formula, space group, theory, result
TiVCrMn, "P4mm, tetragonal", r2SCAN with spin–orbit coupling, titanium orbital moment m_orb for S ∥ c -0.004 Bohr magnetons; vanadium orbital moment m_orb for S ∥ c -0.020 Bohr magnetons; mL(Ti) with spins along the a direction -0.006 Bohr magnetons; mL(V) with spins along the a direction -0.021 Bohr magnetons
MnAuZn2, "Fm-3m, cubic", r2SCAN with spin–orbit coupling, mL(Mn) with spins along the a direction 0.021 Bohr magnetons; mL(Au) with spins along the a direction 0.022 Bohr magnetons
Sr4As2N, "I4/mmm, tetragonal", r2SCAN with spin–orbit coupling, mL(N) with spins along the a direction -0.003 Bohr magnetons
NaLiCoO3, "C2/c, monoclinic", r2SCAN with spin–orbit coupling, orbital moment μL of Co for b-axis magnetisation 0.044 Bohr magnetons
Co2Ni, Pnma, r2SCAN with spin–orbit coupling, orbital moment μL of Ni for b-axis magnetisation 0.041 Bohr magnetons; nickel orbital moment m_orb for S ∥ c 0.038 Bohr magnetons
CrPTe, "P2_13, cubic", r2SCAN with spin–orbit coupling, mL(Cr) with spins along the a direction -0.014 Bohr magnetons
Hf6MnSn2, "P-62m, hexagonal", r2SCAN with spin–orbit coupling, mL(Mn) with spins along the a direction -0.045 Bohr magnetons
TiNbV, P4/nmm, r2SCAN with spin–orbit coupling, vanadium orbital moment m_orb for S ∥ c -0.020 Bohr magnetons; mL(V) with spins along the a direction -0.021 Bohr magnetons